CdS (10-10)/HfW2 interface by r2SCAN → interfacial energy 0.53 J m-2
tetragonal Mg2Pt9Au [P4/mmm] by r2SCAN → interband imaginary permittivity ε″ at 3 eV 11, interband imaginary permittivity ε″ at 5 eV 4.7
trigonal Mn3Hg3S4Te2 [P3m1], using the Zn3Hg3S4Te2 cell parameters by PBEsol → electronic density of states near the Fermi level (within about 0.4 eV) 0.332 states/eV per atom, spin polarisation near the Fermi level -58.01 %, largest single-site spin moment (m_max) 4.277 μ_B
orthorhombic SrZnOTe [P212121] by r2SCAN → hole effective mass along [100] 0.90 m_e, m_h* along c 3.0 m_e, m_h* along b 3.2 m_e
orthorhombic Sr2P3 [Pnna] by r2SCAN → R at λ = 450 nm 28 %, R at λ = 550 nm 28 %, R at λ = 633 nm 30 %, R at λ = 650 nm 30 %
CaNiCuAs2 [I-4m2] by r2SCAN → width of the hyperbolic region 0.00 eV, mean interband ε″ (800–2500 nm) 23
CaGa2As2 [P63/mmc], O on As's site, in the growth that favours it most by r2SCAN with HSE06 band edges (remark: further charges may be stable) → energy of formation for net charge -3 with the electron chemical potential at the VBM 2.09 eV
CaLaGaO4 [Pnma] by r2SCAN → calcium electric field gradient (V_zz) 2.90 ×10²¹ V/m², η of the EFG at Ca 0.87, absolute value of eQV_zz/h at the calcium nucleus 2.86 MHz, position of the highest-frequency peak in the calcium NQR spectrum 0.564 MHz, lanthanum electric field gradient (V_zz) 13.0 ×10²¹ V/m², η of the EFG at La 0.09
Mg2ZrGeN4 [Pmn21] by PBEsol → lowest optical phonon frequency at Γ (imaginary shown as negative) 119.1 1/cm, mean electronic dielectric constant ε_∞ 5.671, polarization-averaged long-wavelength refractive index 2.381
orthorhombic LaFe2SiC [Cmcm], double counting: fixed, bands: pbesol, kelvin: 600 by PBEsol+DMFT at 600 K with a fixed double counting, paramagnetic → paramagnetic DMFT band gap 0.0 eV, DMFT mass enhancement 1/Z 1.90, DMFT-calculated electronic heat capacity coefficient per f.u. 35.0 mJ/(mol K²), largest long-time local moment (z component, paramagnetic DMFT) 0.77 μ_B, maximum DMFT instantaneous local moment √⟨m_z²⟩ 1.94 μ_B
orthorhombic Ca3Bi4 (010) surface [Cmcm] by r2SCAN → surface energy 0.40 J m-2
tetragonal Sc2TiSnC [P4/mmm] by r2SCAN → ρλ along the worst axis 26.4 ×10⁻¹⁶ Ω m²